First-principles data

InY3Te (space group P2_1/m, No. 11) by r²SCAN+rVV10 => mean Bader effective charge QB of Y 1.27 e, mean Bader effective charge QB of In -2.16 e, mean Bader effective charge QB of Te -1.65 e
Zr2CsCl7 (space group P2_1/m, No. 11) by r²SCAN+rVV10 => mean Bader effective charge QB of Cs 0.89 e, mean Bader effective charge QB of Zr 1.99 e, mean Bader effective charge QB of Cl -0.70 e
Co3La2SrO9 (space group C2/c, No. 15) by r²SCAN+U => mean Bader effective charge QB of Sr 1.63 e, mean Bader effective charge QB of La 2.17 e, mean Bader effective charge QB of Co 1.72 e, mean Bader effective charge QB of O -1.24 e
IrCaSrO6 (space group P-31c, No. 163) by r2SCAN meta-GGA => mean Bader effective charge QB of Sr 1.69 e, mean Bader effective charge QB of Ca 1.60 e, mean Bader effective charge QB of Ir 2.61 e, mean Bader effective charge QB of O -0.98 e
IrAgK2Br6 (space group R-3, No. 148) by r²SCAN+rVV10 => mean Bader effective charge QB of K 0.86 e, mean Bader effective charge QB of Ag 0.57 e, mean Bader effective charge QB of Ir 0.68 e, mean Bader effective charge QB of Br -0.49 e
Sr6SbSe4 (space group Cmcm, No. 63) by r²SCAN+rVV10 => mean Bader effective charge QB of Sr 1.42 e, mean Bader effective charge QB of Sb -2.07 e, mean Bader effective charge QB of Se -1.53 e
CH2CoO3 (space group R-3) by r²SCAN+U+rVV10 => mean Bader effective charge QB of Co 1.45 e, mean Bader effective charge QB of H 0.34 e, mean Bader effective charge QB of C 1.71 e, mean Bader effective charge QB of O -1.28 e
Ni5GeSb (space group P4/mmm, No. 123) by r2SCAN meta-GGA => mean Bader effective charge QB of Ni -0.07 e, mean Bader effective charge QB of Ge 0.07 e, mean Bader effective charge QB of Sb 0.28 e
ZrRhBa2O6 (space group Fm-3m, No. 225) by r2SCAN meta-GGA => mean Bader effective charge QB of Ba 1.58 e, mean Bader effective charge QB of Rh 1.64 e, mean Bader effective charge QB of Zr 2.58 e, mean Bader effective charge QB of O -1.23 e
Ni15O16 (space group R-3m) by r²SCAN+U => mean Bader effective charge QB of Ni 1.32 e, mean Bader effective charge QB of O -1.24 e
Sc2AcRb3Te6 (space group C2/m, No. 12) by r²SCAN+rVV10 => mean Bader effective charge QB of Rb 0.77 e, mean Bader effective charge QB of Sc 1.73 e, mean Bader effective charge QB of Ac 1.90 e, mean Bader effective charge QB of Te -1.28 e
CuLaBaSi3 (space group Fmmm, No. 69) by r2SCAN meta-GGA => mean Bader effective charge QB of Ba 1.17 e, mean Bader effective charge QB of La 1.45 e, mean Bader effective charge QB of Cu -0.42 e, mean Bader effective charge QB of Si -0.73 e
C22H36N4O8 (space group P-1, No. 2) by r²SCAN+rVV10 => mean Bader effective charge QB of C 0.46 e, mean Bader effective charge QB of H 0.13 e, mean Bader effective charge QB of O -1.21 e, mean Bader effective charge QB of N -1.25 e
ReNiBa2O6 (space group Fm-3m, No. 225) by r²SCAN+U => mean Bader effective charge QB of Ba 1.60 e, mean Bader effective charge QB of Ni 1.39 e, mean Bader effective charge QB of Re 2.77 e, mean Bader effective charge QB of O -1.23 e
Ce4MgTi3O12 (space group P-1) by r²SCAN+U => mean Bader effective charge QB of Ce 2.12 e, mean Bader effective charge QB of Mg 1.75 e, mean Bader effective charge QB of Ti 2.15 e, mean Bader effective charge QB of O -1.39 e
GaFe2Ti3 (space group P4/mmm, No. 123) by r2SCAN meta-GGA => mean Bader effective charge QB of Ti 1.19 e, mean Bader effective charge QB of Fe -1.24 e, mean Bader effective charge QB of Ga -1.08 e
Mo5CrGa2 (space group P-4m2) by r2SCAN meta-GGA => mean Bader effective charge QB of Mo 0.05 e, mean Bader effective charge QB of Cr 0.42 e, mean Bader effective charge QB of Ga -0.33 e
CaNaBr3 (space group R-3, No. 148) by r²SCAN+rVV10 => mean Bader effective charge QB of Na 0.88 e, mean Bader effective charge QB of Ca 1.56 e, mean Bader effective charge QB of Br -0.81 e
BeRbAs (space group C2/m, No. 12) by r²SCAN+rVV10 => mean Bader effective charge QB of Rb 0.76 e, mean Bader effective charge QB of Be 1.56 e, mean Bader effective charge QB of As -2.32 e
VTe4 (space group P4/mcc) by r²SCAN+rVV10 => mean Bader effective charge QB of V 1.17 e, mean Bader effective charge QB of Te -0.29 e
WNiRb2S4 (space group Fddd, No. 70) by r²SCAN+rVV10 => mean Bader effective charge QB of Rb 0.83 e, mean Bader effective charge QB of Ni 0.35 e, mean Bader effective charge QB of W 1.61 e, mean Bader effective charge QB of S -0.91 e
ZrCu2Se2S (space group C2/m, No. 12) by r2SCAN meta-GGA => mean Bader effective charge QB of Cu 0.37 e, mean Bader effective charge QB of Zr 1.98 e, mean Bader effective charge QB of Se -0.84 e, mean Bader effective charge QB of S -1.03 e
SbOF3 (space group P-1, No. 2) by r²SCAN+rVV10 => mean Bader effective charge QB of Sb 3.27 e, mean Bader effective charge QB of O -1.21 e, mean Bader effective charge QB of F -0.69 e
Hg2LiRb3F9 (space group P-3m1, No. 164) by r2SCAN meta-GGA => mean Bader effective charge QB of Rb 0.91 e, mean Bader effective charge QB of Li 0.93 e, mean Bader effective charge QB of Hg 1.42 e, mean Bader effective charge QB of F -0.72 e
Ir2Rh3W (space group Pmmn, No. 59) by r2SCAN meta-GGA => mean Bader effective charge QB of W 1.21 e, mean Bader effective charge QB of Rh -0.11 e, mean Bader effective charge QB of Ir -0.44 e
Mn2ZnGeO6 (space group R3, No. 146) by r²SCAN+U => mean Bader effective charge QB of Zn 1.37 e, mean Bader effective charge QB of Mn 1.80 e, mean Bader effective charge QB of Ge 2.51 e, mean Bader effective charge QB of O -1.25 e
PuInNa2Te4 (space group P2/m, No. 10) by r²SCAN+rVV10 => mean Bader effective charge QB of Na 0.85 e, mean Bader effective charge QB of In 0.95 e, mean Bader effective charge QB of Pu 1.61 e, mean Bader effective charge QB of Te -1.06 e
clinopyroxene MgCaGe2O6 by r2SCAN meta-GGA => mean Bader effective charge QB of Ca 1.60 e, mean Bader effective charge QB of Mg 1.78 e, mean Bader effective charge QB of Ge 2.45 e, mean Bader effective charge QB of O -1.38 e
Au3FeTi8 (space group P4/mmm, No. 123) by r2SCAN meta-GGA => mean Bader effective charge QB of Ti 0.76 e, mean Bader effective charge QB of Fe -1.53 e, mean Bader effective charge QB of Au -1.31 e
C10H10Br6N2O2U (space group P-1, No. 2) by r²SCAN+rVV10 => mean Bader effective charge QB of N -1.34 e, mean Bader effective charge QB of H 0.22 e, mean Bader effective charge QB of U 2.77 e, mean Bader effective charge QB of C 0.21 e, mean Bader effective charge QB of O -0.94 e, mean Bader effective charge QB of Br -0.42 e
IrMnNi2O8 (space group Cmmm, No. 65) by r²SCAN+U => mean Bader effective charge QB of Ni 1.48 e, mean Bader effective charge QB of Mn 2.05 e, mean Bader effective charge QB of Ir 2.33 e, mean Bader effective charge QB of O -0.92 e
Nb3PSe3 (space group P63/m) by r2SCAN meta-GGA => mean Bader effective charge QB of Nb 1.33 e, mean Bader effective charge QB of P -1.37 e, mean Bader effective charge QB of Se -0.87 e